Calculated properties

An Al substitutional on Si in LiN3Si2 (space group Cmc2_1, #36) was studied in HSE06 (remark: further charges may be stable), where its (0/-) charge transition level above the VBM equals 0.90 eV and its (0/-) charge transition level below the CBM equals 5.60 eV.
Within r²SCAN, CCdZr2 (space group P6_3/mmc, #194) is found to have a mass density of 6.93 g/cm3, an energy relative to the most stable decomposition products of 29 meV per atom, a cohesive energy of 5.64 eV atom⁻¹ and an electronic DOS g(E_F) of 0.53 per eV per atom.
Within r²SCAN+U, Bi2MnO6Tl (space group P1, #1) is found to have an atomic volume of 14.3 Å3/atom.
Within r²SCAN with HSE06's shift, Ge–Sb–Se glass (9 at.% Ge, 39 at.% Sb and 52 at.% Se) (remark: a learned potential made the glass; this method failed a lab check: Tauc gap, between like materials) is found to have a theoretical band gap energy by the Tauc method of 1.006 eV.
Within r²SCAN, Ac2HNTe (space group I-4m2, #119) is found to have a mean net atomic charge of Ac from Bader analysis of 1.95 e, a mean net atomic charge of N from Bader analysis of -1.85 e, a mean net atomic charge of H from Bader analysis of -0.69 e and a mean net atomic charge of Te from Bader analysis of -1.37 e.
Cr2Te2BrCl (space group Pmm2) was studied in r²SCAN+rVV10, where its DOS at the Fermi level equals 0.19 per eV per atom.
Within r²SCAN, SrCaGa2Al2 (space group P-3m1) is found to have a magnetization of 0.011 T and a spin polarisation at the Fermi level of 61 %.
Within HSE06, baddeleyite-type hafnium(IV) oxide (100) (15.1-Å-thick slab) is found to have a surface ionization potential of 8.25 eV.
Within r²SCAN+U, MnO6Ru2 (space group P-31m, #162) is found to have a maximum on-site magnetic moment of 3.83 μB, a magnetization of 0.12 T and a magnitude of the spin polarization at the Fermi level of 100 %.
Within r²SCAN, the (0001) surface of CaSn2Bi2 (space group R-3m) (8.9 Å film) is found to have a surface ionization potential of 4.03 eV.
Within r²SCAN, BiIn2TaO8 (space group Cmmm) (at 300 K) is found to have a frequency ω at which the normalized cumulative κ_L reaches 50% of 71 cm⁻¹ and a frequency ω at which the normalized cumulative κ_L reaches 90% of 194 cm⁻¹.
Within r²SCAN + SOC, Sn3O4 (space group Pbam) (remark: The undoped crystal's own electrons and holes change the coefficient by 10 μV/K or more up to 10¹⁸ per cm³ at 900 K, and the second set's often at heavier doping and lower temperature too. Those values hang on the gap, and on giving electrons and holes the same relaxation time. r2SCAN usually makes a gap too narrow. HSE06 gives these bands a gap of 1.77 eV) is found to have an intrinsic b-axis thermopower at 900 K of -183 μV/K, an intrinsic Seebeck coefficient along the c axis at 600 K of -480 μV/K and an intrinsic Seebeck coefficient along the c axis at 900 K of -389 μV/K.
Within r²SCAN, Ba2Cu4Sb3Sn (space group P-4m2, #115) is found to have a DOS at the Fermi level of 0.31 per eV per atom.
Within PBEsol+DMFT, Ag2GaMn (space group P4/mmm, #123) (using the MnCu2Ga cell parameters) is found to have a maximum dynamically screened moment of a d shell in the paramagnetic state of 2.663 μB and a largest equal-time local magnetic moment of any d shell of 3.005 μB.
CuLaTe2 (space group P2_1/c, #14) was studied in r²SCAN+rVV10, where its electric field gradient V_zz at La equals -5.91 ×10²¹ V/m², its EFG asymmetry parameter η at the La site equals 0.63, its magnitude of C_Q(La) equals 29.4 MHz, its max. NQR freq. (La) equals 6.04 MHz, its electric field gradient V_zz at Cu equals 0.69 ×10²¹ V/m² and its EFG asymmetry parameter η at the Cu site equals 0.94.
F11LaZr2 (space group Ibam, #72) was studied in r²SCAN, where its centre of the most intense infrared absorption band equals 464 cm⁻¹, its integrated molar absorption coefficient of the strongest IR band equals 1480 km/mol, its IR intensity summed over all modes equals 6374 km/mol and its highest polar longitudinal optical phonon frequency equals 643 cm⁻¹.
AgAu2Zn (space group P4/mmm, #123) (under an applied pressure of 16 GPa) was studied in MS-B86bl, where its electronic DOS in a window of about ±0.2 eV centered on the Fermi energy equals 0.255 states/eV per atom and its Fermi velocity averaged over the Fermi surface equals 12.21 10⁵ m/s.
Within r²SCAN, CsO6Se2Y (space group Pa-3, #205) (300 K) is found to have a cubic force at classical thermal amplitudes (% of harmonic) of 17, a percent 4-phonon contribution to τ⁻¹ of heat-carrying phonons of 19 and a coherence contribution to lattice thermal conductivity in percent of 29.
Within r²SCAN+U ΔSCF, scaled to measurement, Li4Sr4Ga3AlN8 (space group Pm) is found to have an estimated position of the lowest-energy 4f–5d absorption of trivalent cerium of 2.29 eV.
Within r²SCAN, ordered Cd0.5Zn0.5O (space group Cmc2_1, #36) is found to have an atomic volume of 12.9 Å3/atom.
Within HISS, CaClNSr (11-20) (space group R3m, #160) (11.2-Å-thick slab) is found to have a theoretical direct gap E_g,dir of 2.138 eV.
Within r²SCAN, O7P2RaZn (space group P-1, #2) is found to have an energy above hull (E_hull) of 0.0 meV per atom, a cohesive energy of 5.29 eV atom⁻¹, a mass density of 5.13 g/cm3 and a ΔE_f with SOC of -2.601 eV atom⁻¹.
ordered Mg0.2Hg0.8Te (space group P3m1, #156) was studied in HSE06, where its theoretical minimum vertical gap between the valence and conduction bands equals 0.29 eV and its theoretical E_gap with SO coupling equals 0.00 eV.
V2Al (space group Cmcm) (at 9 GPa) was studied in HSE06 (remark: without LO-TO splitting), where its highest optical phonon frequency at Γ equals 420 cm⁻¹.
thortveitite-type Sc2Ge2O7 (space group C2/m) (-1.5% biaxial strain in the (100) plane) was studied in r²SCAN, where its theoretical E_gap equals 5.12 eV.
Within r²SCAN+rVV10, ordered Mg0.25Zn0.75Te (space group I-42m, #121) is found to have an electric field gradient V_zz at Mg of 0.013 ×10²¹ V/m², an EFG asymmetry parameter η at the Mg site of 0.00, a magnitude of C_Q(Mg) of 0.064 MHz, a max. NQR freq. (Mg) of 0.019 MHz, an electric field gradient V_zz at Te of -12.4 ×10²¹ V/m² and an EFG asymmetry parameter η at the Te site of 0.14.
Within r²SCAN, Al9Ni3Y2 (space group Cmcm, #63) is found to have a worst-axis resistivity scaling figure of merit ρ_0 × λ of 33.6 ×10⁻¹⁶ Ω m².
O6PdSrW (space group P312, #149) was studied in r²SCAN, where its incompressibility equals 102 GPa.
Within r²SCAN, Ag3K4O6 (space group C2/m, #12) is found to have a nearest-neighbour bond length d(Ag–O) of 2.01 angstrom and a nearest-neighbour bond length d(K–O) of 2.68 angstrom.
Within r²SCAN, F3Pu2Te (space group C2/m, #12) is found to have a magnitude of the spin contribution to the plutonium magnetic moment in the presence of SOC of 4.58 μB and a net μ_spin (SOC) of 10.72 μB per formula unit.
Within r²SCAN with HSE06 band edges, a Ge substitutional on P in hexagonal trilithium phosphide (space group P6_3/mmc, #194) is found to have a number of unpaired electrons (q = +1) of 2, a number of unpaired electrons (q = 0) of 1 and a number of unpaired electrons (q = -1) of 0.00.
Cl8Cu2Pu (space group P-1, #2) was studied in r²SCAN+rVV10 shifted to the HSE06 gap, where its refractive index (589 nm, 43° from c) equals 1.96, its RI at 589 nm (vibration direction 48° from b) equals 2.28 and its RI at 589 nm (vibration direction 46° from b) equals 2.45.